## K2NiF4-type Ca2SiO4 [I4/mmm], at 8 GPa
HSE06 results
CBM effective mass: 0.58 m_0

## VSb₃(PO₄)₆ [P1]
HSE06 results
largest magnitude of the magnetisation integrated over one V-centred atomic sphere: 1.54 Bohr magnetons

## PdNi5 [P-62m], Al substituting for Ni (next to 9 Ni and 3 Pd), 1 in 30
PBEsol+DMFT results
maximum long-time d-shell magnetic moment in the paramagnetic phase: 0.401 Bohr magnetons
largest instantaneous d-shell magnetic moment: 1.045 Bohr magnetons

## BaNdGaO₄ [P2₁2₁2₁], vanadium incorporated on the Ga sublattice
r²SCAN with HSE06 band edges results
zero-phonon line for hole capture in charge state +1: 2.76 eV
Franck-Condon shift dFC for capture of a hole by a center of charge +1: 1.04 eV
mean phonon energy Eph for capture of a hole by the +1 charge state: 72 meV
lower bound on the Huang–Rhys factor S for hole capture in charge state +1: 14.4
emission peak energy for radiative hole capture in charge state +1: 1.72 eV

## Rb₂NaRhCl₆ [P3̄m1], temperature: 300 K
r²SCAN+rVV10 results
phonon frequency at which cumulative κ_lat reaches 50% of the total: 32 1/cm
phonon frequency at which cumulative κ_lat reaches 90% of the total: 107 1/cm

## Cr₅S₄ [I4/m], in the V₅S₄ lattice
PBEsol+DMFT results
maximum long-time d-shell magnetic moment in the paramagnetic phase: 1.592 Bohr magnetons
largest instantaneous d-shell magnetic moment: 2.534 Bohr magnetons
effective mass enhancement: 3.034

## Zr₂NbC₂ [C2/c], in the Ta₂NbC₂ lattice
r2SCAN results
electrical resistivity at 300 K: 34.4 μΩ-cm

## TiMnIrRu [P42/mmc]
HSE03 results
remark: doubtful: it includes the strain energy of another functional's geometry
energy relative to the ordered F4̄3m structure: -8.835 meV atom⁻¹